Calculated properties

Task: estimate the HSE06 hybrid DFT result for Bi2SeS2 (Pnma).
Answer: M_tot per f.u. 0.00 Bohr magnetons

Q: What does PBE+U give for Eu2Pt3Si5 (Ibam)?
A: The M_tot per f.u. is 0.00 Bohr magnetons.

Q: What does r2SCAN+U give for NaLi2FeF6 (R3) (remark: the magnetic order is undecided)?
A: The M_tot per f.u. is 5.0 Bohr magnetons.

Task: estimate the r2SCAN+rVV10 result for Cs3(SeH)Se (P21/c).
Answer: M_tot per f.u. 0.00 Bohr magnetons

Q: What does r2SCAN meta-GGA give for Li2Cu5AsCl (P4/nmm)?
A: The M_tot per f.u. is 0.00 Bohr magnetons.

Q: What does r2SCAN meta-GGA give for ZnGe2S3 (Amm2)?
A: The M_tot per f.u. is 0.00 Bohr magnetons.

Task: estimate the r2SCAN meta-GGA result for Fe5Ga2Si (P4/mmm).
Answer: M_tot per f.u. 11.66 Bohr magnetons

Task: estimate the r2SCAN+rVV10 result for Ge2SeBr2 (Cm).
Answer: M_tot per f.u. 0.00 Bohr magnetons